Computed values

Task: estimate the Boltzmann equation in r2SCAN+U result for orthorhombic WO2 (space group Pnma) (temperature: 300, grain: 50).
Answer: orientation-averaged phonon thermal conductivity at T = 300 K from r²SCAN+U Boltzmann transport calculations 27.64 W/m-K, κ_lat along the lowest-conductivity axis (T = 300 K, BTE, r²SCAN+U) 20.62 W/m-K, ratio of maximum to minimum directional lattice thermal conductivity at 300 K from the Boltzmann transport equation with r2SCAN+U 1.60, mean relative phonon linewidth at 300 K (BTE, r2SCAN+U) 0.50 %, proportion of κ_lat due to intermode phonon tunnelling at 300 K (Boltzmann transport, r²SCAN+U) 0.87 % and average κ_lat (r2SCAN+U, 300 K, grain size 50 nm) 7.9 W/m-K

Task: estimate the HSE06 result for Ca on Y's site next to Ge on Y's site in cubic Y2O3 (space group Ia-3) (remark: some electrons of Ca_Y–Ge_Y(-4) may be the host's own; some electrons of Ge_Y(-3) may be the host's own).
Answer: binding energy (Fermi energy at the conduction band edge, > 0 is attractive) -0.64 eV